Simulation summary

When BaBeSi (Pnma) is calculated with r²SCAN, the volume is 26 Å³ per atom. When Sr2PdGa3 (Pmm2) is calculated with r²SCAN, the volume is 25 Å³ per atom. When Pd8Pt2Sn (C2/m) is calculated with r²SCAN, the volume is 15 Å³ per atom. We ran optPBE-vdW on Cs2PdH4 (P42/mnm) (+2.4% uniaxial strain along [001]) and found that its volume is 25 Å³ per atom.